Computed values

| formula | symmetry | system | method | result |
|---|---|---|---|---|
| LiTbGe | P-62m | - | r2SCAN | average volume of lithium atoms by Bader partitioning 3.6 Å³; average volume of terbium atoms by Bader partitioning 19.6 Å³; average volume of germanium atoms by Bader partitioning 38.3 Å³ |
| YRh₂Bi | P4/mmm | - | r2SCAN | net magnetization 0.12 μ_B/atom |
| AuIr2Te4 | Fd-3m | - | r2SCAN+rVV10 | computed E_gap 0.00 eV |
| Ba₁₀Sn₅Te₁₄S₆ | Pm | - | r2SCAN+rVV10 | NN Sn–S separation 2.42 Å; NN Sn–Te separation 2.73 Å; NN Ba–S separation 3.05 Å |
| LaCO | C2/m | - | r2SCAN | modulus of volume elasticity 89 GPa |
| ScCoCuSn | F4̄3m | - | PBEsol | C44 74.78 GPa; Hill-averaged Poisson ratio 0.333; longitudinal wave velocity of the polycrystalline aggregate 5.103 km/s; v_t (polycrystal) 2.553 km/s; Debye temperature from elastic constants 345.7 K |
| trirutile-type lithium hexafluorotitanate | - | 300 K | r2SCAN | lattice thermal conductivity κ_L of an individual 100 nm crystallite along the a axis 2.8 W m⁻¹ K⁻¹; single-grain lattice thermal conductivity κ_l (b axis, 100 nm grain) 2.8 W m⁻¹ K⁻¹; intragrain lattice thermal conductivity along c for a grain size of 100 nm 2.0 W m⁻¹ K⁻¹ |
| Ag₄SbBi | F4̄3m | - | r2SCAN | mean atomic volume 21.2 Å3/atom |